BiCo₅Y₈Ca₄ [Immm]
functional: r2SCAN meta-GGA
D_calc: 4.88 g cm⁻³
energy above the convex hull of competing phases: 123 meV/atom
atomization energy per atom: 3.83 eV atom⁻¹
density of states at the Fermi energy: 0.71 per eV per atom